Calculated properties

| Compound | Symmetry | Case | Method | Sommerfeld coefficient γ [mJ/(mol K²)] |
|---|---|---|---|---|
| PtNi3 | No. 139 | - | PBEsol+DMFT | 47.16 |
| B19 VPt | - | - | PBEsol+DMFT | 6.516 |
| cubic SrNiO3 | - | - | PBEsol+DMFT | 1.960 |
| Hf2Mo3Fe | R-3m | - | PBEsol+DMFT | 22.206 |
| Sr2Ni4CuSb3 | No. 115 | - | PBEsol+DMFT | 19.54 |
| SrRhO4 | No. 15 | - | PBEsol+DMFT | 26.172 |
| Rh3Ir | No. 194 | - | PBEsol+DMFT | 16.120 |
| GdNi4As2 | No. 136 | (100) face, 7.2 Å film | PBEsol+DMFT | 37.492 |
| CaCrMnP2 | No. 119 | -1.5% biaxial strain in the (100) plane | PBEsol+DMFT | 44.785 |
| Fe2CoAl2Ga2 | No. 69 | -4.5% biaxial strain in the (001) plane | PBEsol+DMFT | 7.252 |
| Ir3RuO8 | No. 71 | +3% uniaxial strain along [100], other dimensions held | PBEsol+DMFT | 19.20 |
| Fe6CN2 | No. 162 | at 15 GPa | PBEsol+DMFT | 64.827 |